1. GdI2Br (space group C2/m): r2SCAN+rVV10 computed Eg^dir 2.54 eV, computed Eg (with SOC) 2.23 eV
2. SnVO4 (space group I41md): GW (G0W0 from r2SCAN) computed Eg^dir 1.51 eV, quasi-particle pole strength at the valence band top 0.68, Z_CBM 0.68